First-principles data

Q: What does r2SCAN give for tetragonal SrCoNiGe₂ in I4̄m2?
A: The Fermi-level density of states is 0.40 per eV per atom.